Simulation summary

According to PBE+U, AgMnPO4 (P-1) has a conventional cell volume (Z = 4) of 366.2 Å³.
According to rev-vdW-DF2, SnSe2 (tin(IV) selenide) (No. 166) has a conventional cell volume (hexagonal axes) of 242.5 Å³ and a number of formula units Z of 3.